Computed values

hafnon (HfSiO4), H(i)-N(O) associate by hybrid DFT (HSE06) (remark: N_O–H_i(-2) is lower with its parts further apart) => net spin moment (charge -2) 0 μB
NaCuSO4F in C2/c by hybrid DFT (HSE06) => sizes of the largest moments within atomic spheres (Cu) 0.80 μB